DFT results

Ag2HgSiTe2Se2 (C2), electrons by r²SCAN + spin-orbit coupling (remark: The undoped crystal's own electrons and holes change the coefficient by 10 μV/K or more up to 10¹⁹ per cm³ at 900 K, and the second set's often at heavier doping and lower temperature too. Those values hang on the gap, and on giving electrons and holes the same relaxation time. r2SCAN usually makes a gap too narrow. HSE06 gives these bands a gap of 0.88 eV) -> peak thermoelectric power factor per relaxation time at room temperature 5.4 ×10¹⁰ W/(m K² s), peak thermoelectric power factor per relaxation time at 600 K 17 ×10¹⁰ W/(m K² s), peak thermoelectric power factor per relaxation time at 900 K 31 ×10¹⁰ W/(m K² s)
RbTmS2 (R-3m), free holes by HSE06 -> peak thermoelectric power factor per relaxation time at room temperature 12 ×10¹⁰ W/(m K² s), peak thermoelectric power factor per relaxation time at 600 K 25 ×10¹⁰ W/(m K² s), peak thermoelectric power factor per relaxation time at 900 K 42 ×10¹⁰ W/(m K² s)
Ag3VSe3S (R3m), free holes by r²SCAN + spin-orbit coupling (remark: The undoped crystal's own electrons and holes change the coefficient by 10 μV/K or more up to 10¹⁸ per cm³ at 600 K and up to 10¹⁹ at 900 K, and the second set's often at heavier doping and lower temperature too. Those values hang on the gap, and on giving electrons and holes the same relaxation time. r2SCAN usually makes a gap too narrow. HSE06 gives these bands a gap of 1.53 eV) -> maximum power factor per unit relaxation time (PF/τ) for Seebeck magnitudes ≥ 100 μV/K at room temperature 16 ×10¹⁰ W/(m K² s)
AgBO2 (Cc), free holes by r²SCAN + spin-orbit coupling -> peak thermoelectric power factor per relaxation time at room temperature 9.0 ×10¹⁰ W/(m K² s), peak thermoelectric power factor per relaxation time at 600 K 19 ×10¹⁰ W/(m K² s), peak thermoelectric power factor per relaxation time at 900 K 28 ×10¹⁰ W/(m K² s)
Tl2Au2P2Se6 (C2/m), conduction-band electrons by r²SCAN + spin-orbit coupling (remark: The undoped crystal's own electrons and holes change the coefficient by 10 μV/K or more up to 10¹⁸ per cm³ at 900 K, and the second set's often at heavier doping and lower temperature too. Those values hang on the gap, and on giving electrons and holes the same relaxation time. r2SCAN usually makes a gap too narrow. HSE06 gives these bands a gap of 1.55 eV) -> maximum power factor per unit relaxation time (PF/τ) for Seebeck magnitudes ≥ 100 μV/K at room temperature 7.9 ×10¹⁰ W/(m K² s)
PbAl2S4 (Cccm), free holes by r²SCAN + spin-orbit coupling -> peak thermoelectric power factor per relaxation time at room temperature 18 ×10¹⁰ W/(m K² s), peak thermoelectric power factor per relaxation time at 600 K 37 ×10¹⁰ W/(m K² s), peak thermoelectric power factor per relaxation time at 900 K 47 ×10¹⁰ W/(m K² s)
Ag4P2S7 (C2/c), conduction-band electrons by r²SCAN + spin-orbit coupling -> peak thermoelectric power factor per relaxation time at room temperature 7.1 ×10¹⁰ W/(m K² s)
ZnInAlTeSe3 (P1), electrons by r²SCAN + spin-orbit coupling -> peak thermoelectric power factor per relaxation time at room temperature 4.0 ×10¹⁰ W/(m K² s), peak thermoelectric power factor per relaxation time at 600 K 16 ×10¹⁰ W/(m K² s), peak thermoelectric power factor per relaxation time at 900 K 31 ×10¹⁰ W/(m K² s)
CdInPSe (R3m), holes by HSE06 + spin-orbit coupling -> peak thermoelectric power factor per relaxation time at room temperature 10 ×10¹⁰ W/(m K² s), peak thermoelectric power factor per relaxation time at 600 K 33 ×10¹⁰ W/(m K² s), peak thermoelectric power factor per relaxation time at 900 K 61 ×10¹⁰ W/(m K² s)
YOF (P21/c), conduction-band electrons by r²SCAN + spin-orbit coupling -> maximum power factor per unit relaxation time (PF/τ) for Seebeck magnitudes ≥ 100 μV/K at 600 K 8.8 ×10¹⁰ W/(m K² s)
CsGa3 (I-4m2), free holes by HSE06 + spin-orbit coupling -> peak thermoelectric power factor per relaxation time at room temperature 34 ×10¹⁰ W/(m K² s), peak thermoelectric power factor per relaxation time at 600 K 72 ×10¹⁰ W/(m K² s), peak thermoelectric power factor per relaxation time at 900 K 87 ×10¹⁰ W/(m K² s)
BaWO4 (Cmcm), conduction-band electrons by r²SCAN + spin-orbit coupling -> maximum power factor per unit relaxation time (PF/τ) for Seebeck magnitudes ≥ 100 μV/K at room temperature 3.6 ×10¹⁰ W/(m K² s)
Ag2CdGeO4 (I-4), conduction-band electrons by HSE06 + spin-orbit coupling -> peak thermoelectric power factor per relaxation time at room temperature 2.2 ×10¹⁰ W/(m K² s), peak thermoelectric power factor per relaxation time at 600 K 6.0 ×10¹⁰ W/(m K² s), peak thermoelectric power factor per relaxation time at 900 K 11 ×10¹⁰ W/(m K² s)
Nb2O5 (P21/m), conduction-band electrons by HSE06 + spin-orbit coupling -> peak thermoelectric power factor per relaxation time at room temperature 13 ×10¹⁰ W/(m K² s), peak thermoelectric power factor per relaxation time at 600 K 30 ×10¹⁰ W/(m K² s), peak thermoelectric power factor per relaxation time at 900 K 44 ×10¹⁰ W/(m K² s)
AgCdAlTe3 (Cm), conduction-band electrons by r²SCAN + spin-orbit coupling (remark: The undoped crystal's own electrons and holes change the coefficient by 10 μV/K or more up to 10¹⁸ per cm³ at 900 K, and the second set's often at heavier doping and lower temperature too. Those values hang on the gap, and on giving electrons and holes the same relaxation time. r2SCAN usually makes a gap too narrow. HSE06 gives these bands a gap of 1.22 eV) -> peak thermoelectric power factor per relaxation time at room temperature 9.3 ×10¹⁰ W/(m K² s), peak thermoelectric power factor per relaxation time at 600 K 25 ×10¹⁰ W/(m K² s), peak thermoelectric power factor per relaxation time at 900 K 39 ×10¹⁰ W/(m K² s)
Ba2Mg2As2O (C2/m), free holes by HSE06 + spin-orbit coupling -> peak thermoelectric power factor per relaxation time at room temperature 15 ×10¹⁰ W/(m K² s), peak thermoelectric power factor per relaxation time at 600 K 27 ×10¹⁰ W/(m K² s), peak thermoelectric power factor per relaxation time at 900 K 39 ×10¹⁰ W/(m K² s)